DFT results

r2SCAN+rVV10 run on δ-NbN(100)/trigonal Hf2N2S(0001) interface (remark: this method failed a lab check: work of separation) finished: ideal work of separation = 1.98 J/m^2
r²SCAN run on RuSi0.733Sc0.267 (Pm-3m, No. 221), randomly mixed alloy finished: volume = 13.2 Å³ per atom
r²SCAN run on Ga2 O1 Y6 (P21/c, No. 14) finished: nearest-neighbour Y–O distance = 2.46 angstrom, nearest-neighbour Y–Ga distance = 2.91 angstrom
r²SCAN run on Ge2ON2 (Cmc21) finished: maximum longitudinal piezoelectric coefficient e33* = 0.33 C m⁻², longitudinal piezoelectric d constant maximised over direction = 3.0 pC/N, maximum piezoelectric strain constant in shear = 7.5 pC/N, absolute value of the hydrostatic piezoelectric modulus dh = 1.4 pC/N, largest longitudinal piezoelectric voltage constant = 47.3 mV m/N, max. thickness-mode k² = 0.6 %
PBEsol run on LaTaN2O (Pbcm) finished: formation energy per atom = -2.09 eV atom⁻¹
PET-OMat-S (machine-learned potential) run on Co4 Pt2 Ta1 Ti1 (Pmm2, No. 25), neutral Ti(Ta) defect, 32-atom cell, chemical potentials of the pure elements finished: E_form = -0.61 eV
r²SCAN run on cobalt (Co) (P4132, No. 213), 2p core orbital of cobalt, reference: CoTe2, in space group 164 finished: EB referred to the Fermi level = 778.48 eV, shift in binding energy = 0.42 eV, initial-state component of the XPS chemical shift = 1.03 eV, relaxation contribution to the binding energy shift = -0.61 eV
SevenNet-l3i5 (machine-learned potential) run on Sr2Pd4InAs3 (C222), Na substituting for Sr, 1 in 6 finished: substitution energy = 1.56 eV